Calculated properties

r2SCAN+rVV10 gives Sc2SeS2 (space group R-3m) (temperature: 300) a lattice thermal conductivity along c at 300 K by the Boltzmann equation in r2SCAN of 1.66 W/(m K).

r2SCAN+rVV10 predicts that MgCd5As4 (space group Ibca) (temperature: 300) has a lattice thermal conductivity along c at 300 K by the Boltzmann equation in r2SCAN of 0.41 W/(m K).